DFT results

According to HSE06, SrPH [R3m] has a calculated band gap of 1.55 eV.
At the r²SCAN level, Al6Ga12W [R-3] shows an absorption of a small sphere in water (400 to 700 nm) of 8.1 μm²/μm³ and an absorption of a small sphere in water (700 to 1350 nm) of 2.6 μm²/μm³.
At the r²SCAN level, K6Fr2Te3Se [Fmm2] (remark: without LO-TO splitting) shows a highest zone-center phonon of 128 cm⁻¹.
At the r²SCAN level, CsPO3 (caesium metaphosphate) [P21/c] shows a bulk modulus of 28 GPa.
At the r²SCAN level, SnSrLi2Se4 [I-42m] shows a volume of 25.7 Å³ per atom.
According to HSE06 + spin-orbit coupling, holes in Rb4SnO4 [P-1] (remark: The holes are so heavy that they may hop rather than move in bands, which the calculation assumes) has a Seebeck coefficient at 900 K (doping 1e+18 per cm³) of 844 μV/K, a Seebeck coefficient at 900 K (doping 1e+19 per cm³) of 646 μV/K, a Seebeck coefficient at 900 K (doping 1e+20 per cm³) of 447 μV/K and a Seebeck coefficient at 900 K (doping 1e+21 per cm³) of 251 μV/K.
At the MVS level, Au3Na2KSbP [R3m] (+1.6% equibiaxial strain in (0001)) shows a calculated smallest direct gap of 0.920 eV.
At the PBEsol level, a (001) film of Fe4Al3 (about 10 Å thick ({100} on the underlying cubic axes)) shows a lattice constant a of 2.941 Å, a mean distance to the nearest neighbour of 2.459 Å and a height between the outermost atoms of 8.032 Å.